First-principles data

Crystal	Space group	Theory	Result
CaMg$_{3}$Nb$_{5}$	P4/nmm	r2SCAN	cell volume V 1552 Å³; number of atoms in the cell 72
InAlPSb	Pmm2	PBE+D3	cell volume V 110.3 Å³; number of atoms in the cell 4; volume per atom 27.56 Å³
Sr$_{8}$Ti$_{7}$SiO$_{24}$	Pm$\bar{3}$m	r2SCAN	cell volume V (Z = 1) 466.4 Å³
Y15Ga3TeS11	P1	r2SCAN	cell volume V (Z = 1) 681.6 Å³; volume per atom 22.72 Å³
AuAlSeS	Pma2	r²SCAN+rVV10+SOC	cell volume V (Z = 2) 189.1 Å³
Rb$_{4}$KAgTe$_{2}$H$_{2}$	I4/mmm	BLYP	cell volume V 699.1 Å³; number of atoms in the cell 20
fluorite-type PtAl2	Fm-3m	r²SCAN+rVV10	cell volume V 204.3 Å³; number of formula units Z 4
Ta$_{3}$VMo$_{2}$	P4/mmm	PBEsol	cell volume V 96.06 Å³; number of atoms in the cell 6